Simulation summary

| compound | symmetry | functional | result |
|---|---|---|---|
| FrBaAsSe₄ | P2₁/m, No. 11 | r2SCAN+rVV10 | volume of the conventional unit cell 478.8 Å³; number of atoms in the cell 14; volume per atom 34.20 Å³ |
| Al₄PAsSb₂ | Cm, No. 8 | MACE-MPA-0 (machine-learned potential) | cell volume 408.1 Å³; number of formula units Z 2; volume per atom 25.51 Å³ |
| scandium thorium iodide ScThI₆ | P-31m, No. 162 | r2SCAN+rVV10 | unit-cell volume (8 atoms) 337.4 Å³; volume per atom 42.17 Å³ |
| 21R-SiC | - | MS1 | volume of the conventional unit cell (hexagonal axes, 42 atoms) 436.8 Å³ |